YNi2Ge, (10-10) film, about 10 Å thick, orientation given in the ordered crystal's axes, with gold in place of the outermost nickel by DFT (LDA) => work function 3.66 eV
YAtCl2 (C2/m, No. 12) by r²SCAN+rVV10 => Y 4d electron count per atom (filled states) 1.6, At 6p electron count per atom (filled states) 5.3, centre of gravity of the occupied At 6p states with respect to the top of the valence band -0.85 eV, Cl 3p electron count per atom (filled states) 5.4, centre of gravity of the occupied Cl 3p states with respect to the top of the valence band -2.84 eV
Ba2TiSe2S2 (I4/mmm, No. 139), electrons by HSE06 + SOC => absolute Seebeck coefficient S(T = 900 K) at doping level N = 1e+18 cm⁻³ -147 μV/K, absolute Seebeck coefficient S(T = 900 K) at doping level N = 1e+19 cm⁻³ -212 μV/K, absolute Seebeck coefficient S(T = 900 K) at doping level N = 1e+20 cm⁻³ -145 μV/K
KNaPb2Br6 (R3) by LAK (remark: doubtful: it includes the strain energy of another functional's geometry) => E_form -1.58 eV atom⁻¹
YGaSn (I41md, No. 109) by DFT (r2SCAN) => calculated density 6.34 g/cm³
Li2CrHf2S6 (C2/m, No. 12) by DFT (r2SCAN) => atomic volume 19.2 Å^3/atom
BaAg2ZnF6 (P21/c, No. 14) by r²SCAN shifted to the HSE06 gap => absorption threshold for vertical transitions at α = 1 μm⁻¹ 4.68 eV, theoretical offset of the absorption onset above the band gap 0.78 eV, absorption threshold for vertical transitions at α = 10 μm⁻¹ 6.67 eV, α_direct at λ = 589 nm 0.00 per μm, maximum theoretical PV efficiency for a 0.5-micrometer-thick absorber (direct absorption only) 0.0 %
BaZn3In (I4mm) by SevenNet-l3i5 (machine-learned potential) => atomic volume 25.0 Å^3/atom
Heusler TiFe2Ga by DFT (r2SCAN) (remark: doubtful) => minimum optical phonon frequency ω_min at the Γ point (imaginary modes negative) 116.8 cm-1
Na2LiPuBr6 (R3, No. 146) by r²SCAN+rVV10 => formation energy relative to the convex hull 32 meV/atom, atomization energy per atom 3.46 eV atom⁻¹, calculated density 4.42 g/cm³, formation energy with SOC -1.796 eV atom⁻¹
aluminum nitride (AlN) (F-43m, No. 216) by r²SCAN+rVV10 => lattice constant a 4.365 Å [observed: a = 4.38 Å (zincblende)]
Y3ScO6 (R-3, No. 148), Mg incorporated on the Y sublattice, in the growth regime where the defect forms most readily by r²SCAN with HSE06 band edges (remark: further charges may be stable) => formation energy at the VBM for charge state +1 1.59 eV, formation energy at the VBM for charge state 0 2.32 eV, formation energy at the VBM for charge state -1 3.58 eV
TiVC2 (R-3m) by DFT (LDA) => atomic volume 9.1 Å^3/atom
Ag2SnSe2S (Cmc21, No. 36) by r²SCAN+rVV10 (remark: may be too low, without LO-TO splitting) => maximum phonon frequency 314 cm-1
ilmenite cadmium metastannate (R-3, No. 148) by DD-RSH-CAM => theoretical bandgap energy 3.62 eV [observed: band gap = 3.07 eV (ilmenite)]
ordered GeTe0.5Se0.5 (R3m, No. 160) by r²SCAN+rVV10 => hole effective mass in the ab plane 0.32 mₑ, hole effective mass along the c axis 0.70 mₑ